## Y8Ge3AsTe4 in R-3m
r²SCAN+rVV10 results
Y 4d electron count per atom (filled states): 2.0
Ge 4s electron count per atom (filled states): 1.4
DOS-weighted average of E − EF over occupied Ge 4s states: -8.20 eV
Ge 4p electron count per atom (filled states): 3.3
DOS-weighted average of E − EF over occupied Ge 4p states: -1.74 eV
As 4s electron count per atom (filled states): 1.5

## AlN, Li migration by the interstitial mechanism, wurtzite, charge +1
r2SCAN meta-GGA results
remark: this method missed its lab check
diffusion barrier along [0 0 1]: 1.44 eV

## tetragonal AgPt2Rh in P4/mmm, no. 123
r2SCAN meta-GGA results
volume magnetization μ0M: 0.33 T
spin polarization P at the Fermi energy: -11 %

## AgGaSiSe4 in I-4, at 600 K
r²SCAN+rVV10 results
phonon frequency below which 50% of the heat is carried for a grain size of 100 nm: 31 cm-1
phonon frequency below which 90% of the heat is carried for a grain size of 100 nm: 82 cm-1

## Mn2PdAu3 in Cmmm
r2SCAN meta-GGA results
shear modulus G: 38.7 GPa
elastic modulus: 106 GPa
Poisson's ratio (μ): 0.37
density: 13.7 g/cc
hydrostatic bulk modulus: 136 GPa
universal anisotropy index A^U: 1.5

## tetragonal RhCaBN in P4/nmm, no. 129
r2SCAN meta-GGA results
compression modulus: 149 GPa

## monoclinic Ge2OF5 in C2/m, no. 12
r2SCAN meta-GGA results
F 2p electron count per atom (filled states): 5.6
fluorine 2p band centre (filled states only, valence band top at zero): -3.12 eV

## rhombohedral MgCaAsCl in R-3m, no. 166
r²SCAN+D3(BJ) results
lowest optical phonon frequency at Γ (imaginary shown as negative): 74.13 cm-1

## α-terbium(III) sulfide, at 300 K
r2SCAN meta-GGA results
frequency at 50% cumulative lattice thermal conductivity: 51 cm-1
frequency at 90% cumulative lattice thermal conductivity: 117 cm-1

## monoclinic Fe2TlCl8 in C2/m, no. 12
r²SCAN+U+rVV10 shifted to the HSE06 gap results
n(0): 2.14
electronic part of the relative permittivity (εel): 4.59
RI at 589 nm: 2.83
long-wavelength Δn: 0.379
birefringence at a wavelength of 589 nm: 1.358
E_onset (direct absorption, α = 1/μm): 1.14 eV

## monoclinic NbRb2CsSe3Te in Cm, no. 8
HSE06 hybrid DFT results
calculated Eg (direct): 2.626 eV

## YAgSe2 in P-3m1
HSE06 hybrid DFT results
calculated Eg (direct): 2.442 eV
reciprocal of the direction-averaged inverse hole effective mass: 0.333 mₑ
modulus of rigidity (Hill average): 15.55 GPa
VRH-averaged elastic modulus E: 42.78 GPa
stiffness matrix element C11: 100.6 GPa
stiffness matrix element C12: 42.03 GPa